First-principles data

crystal; space group; theory; result
Rb4NpO5; I4; r²SCAN+U; "nearest neighbours (Np–O) 2.00 Å; nearest neighbours (Rb–O) 2.79 Å"
CaTi4O9; P4/n; DFT-r2SCAN; "nearest neighbours (Ti–O) 1.66 Å; nearest neighbours (Ca–O) 2.39 Å"
Cu4P3Se4; P-1; DFT-r2SCAN; "nearest neighbours (Cu–P) 2.19 Å; nearest neighbours (P–P) 2.19 Å; nearest neighbours (P–Se) 2.24 Å; nearest neighbours (Cu–Se) 2.37 Å"
Sc2PdGe3; Cm; DFT-r2SCAN; "nearest neighbours (Pd–Ge) 2.46 Å; nearest neighbours (Sc–Ge) 2.81 Å"
C11H21AlO6; P-1; r²SCAN+rVV10; "nearest neighbours (H–C) 1.09 Å; nearest neighbours (C–O) 1.21 Å; nearest neighbours (Al–O) 1.87 Å"
La2PdAu3Zn4; P-4m2; DFT-r2SCAN; "nearest neighbours (Au–Zn) 2.53 Å; nearest neighbours (Pd–Zn) 2.55 Å; nearest neighbours (La–Pd) 3.35 Å"
Sc8P3NS4; R-3m; DFT-r2SCAN; "nearest neighbours (Sc–N) 2.38 Å; nearest neighbours (Sc–P) 2.56 Å; nearest neighbours (Sc–S) 2.62 Å"
Mg2CoH4; Cmcm; DFT-r2SCAN; "nearest neighbours (Co–H) 1.57 Å; nearest neighbours (Mg–H) 2.01 Å"
V2Re; I4/mmm; DFT-r2SCAN; nearest neighbours (V–Re) 2.60 Å
PdAlIrO6; P-31c; DFT-r2SCAN; "nearest neighbours (Al–O) 1.88 Å; nearest neighbours (Ir–O) 1.94 Å; nearest neighbours (Pd–O) 2.05 Å"
Zr4ZnC2; Cmcm; DFT-r2SCAN; "nearest neighbours (Zr–C) 2.29 Å; nearest neighbours (Zr–Zn) 2.70 Å"
Sr3ZnRu2O9; P21/c; DFT-r2SCAN; "nearest neighbours (Ru–O) 1.90 Å; nearest neighbours (Zn–O) 2.05 Å; nearest neighbours (Sr–O) 2.53 Å"
In2Te2Se; Cc; r²SCAN+rVV10; "nearest neighbours (In–Se) 2.54 Å; nearest neighbours (In–Te) 2.82 Å"
(NH4)2NbCl6; Fm-3m; r²SCAN+rVV10; "nearest neighbours (N–H) 1.03 Å; nearest neighbours (Nb–Cl) 2.42 Å"
Ra2Cu2O3; C2/m; DFT-r2SCAN; "nearest neighbours (Cu–O) 1.76 Å; nearest neighbours (Ra–O) 2.63 Å"
PdAuBi4; P2_1/c; r²SCAN+rVV10; "nearest neighbours (Pd–Bi) 2.76 Å; nearest neighbours (Au–Bi) 2.85 Å"